At the DFT-r2SCAN level, Al2 Ca3 Cu4 [C2/m] shows a L* (CIELAB colour) of 85, a CIELAB red-green coordinate a* of -2, a CIE 1976 b* coordinate of 1 and a metric chroma C*ab of 3.
According to DFT-r2SCAN, Au1 In1 Ni1 Y1 [F-43m] has a L* (CIELAB colour) of 81, a CIELAB red-green coordinate a* of -2, a CIE 1976 b* coordinate of 19 and a metric chroma C*ab of 19.